DFT results

1. VMo8 [I4/mmm, #139]: r2SCAN meta-GGA CIE L* 81, redness (a*) -1, color parameter b* 1, colour coordinate C* (CIELAB) 1
2. Sr6Bi3P [P21/c, #14]: r²SCAN shifted to the HSE06 gap+SOC n∞ 3.10, high-frequency dielectric constant 9.60, optical constant n at 589 nm 3.44, optical anisotropy Δn in the long-wavelength limit 0.098, birefringence at 589 nm 0.320, direct optical absorption onset E_onset at 1 μm⁻¹ 0.60 eV